- SrAmHfTiO₆ (F4̄3m): r²SCAN+U CIELAB lightness L* 45, CIELAB a* (+ red, − green) -2, color parameter b* -7, C* (CIELAB color) 7
- La₆Ru₂Zn (C2/m): r2SCAN meta-GGA CIELAB lightness L* 81, CIELAB a* (+ red, − green) 0.00, color parameter b* 0.00, C* (CIELAB color) 0.00
- Ta₂MoSeS₅ (Cm): r²SCAN+rVV10 distance between the nearest molybdenum and sulfur atoms 2.43 Å, distance between the nearest tantalum and sulfur atoms 2.45 Å, distance between the nearest molybdenum and selenium atoms 2.55 Å
- Ti₂.₂Mn₀.₈AlC (Pm3̄m), substitutionally disordered alloy: r2SCAN meta-GGA ΔE_mix 11.7 meV atom⁻¹, alloy interaction parameter 0.100 eV per shared site, net spin magnetic moment per atom 0.00 μ_B/atom, D_calc 4.45 g cm⁻³, relative excess volume V^E/V_Vegard 1.1 %
- TlCd2BO3BrCl (R3): Hartree-Fock volume per atom 28.5 Å³ per atom
- GdBrCl₂ (C2/m): r²SCAN+rVV10 energy above the convex hull 52 meV atom⁻¹, cohesive energy per atom 4.55 eV atom⁻¹, D_calc 3.96 g cm⁻³
- CaMnB₄ (P4/mmm): r2SCAN meta-GGA net magnetic moment μ 0.00 μ_B/atom
- MnRuGe (P6̄2m): r2SCAN meta-GGA magnitude of CQ(Ru) 39.9 MHz, maximum ruthenium nuclear quadrupole resonance (NQR) frequency 11.9 MHz